A neutral O vacancy defect in tetragonal NbVO5 in P4/nmm was studied in r2SCAN meta-GGA, where its total magnetic moment change ΔM upon vacancy formation equals 0.00 μB.